First-principles data

Crystal  Space group  Case  Method  Result
PBiO5  C2/c  -  r2SCAN  ρ 5.535 g/cm3; nearest-neighbor distance averaged over all atoms 1.681 Å; unit cell dimension a 7.054 Å; b-axis length 8.320 Å; lattice constant c 7.335 Å; ∠(a, c) of the conventional cell 116.9 deg
SrP2  P21/c  nitrogen substitutional on phosphorus (N(P)), site 4e at 0.29 0.63 0.93  r²SCAN with HSE06 band edges  FWHM at 300 K of the luminescence from hole capture by a centre of charge -2 0.38 eV